| compound | space group | method | elastic constant C11 [GPa] | elastic constant C12 [GPa] | elastic constant C13 [GPa] | elastic constant C33 [GPa] | elastic constant C44 [GPa] |
|---|---|---|---|---|---|---|---|
| hexagonal BaMgZn | P-62m | r2SCAN | 30.7 | 18.6 | 22.1 | 38.4 | 18.7 |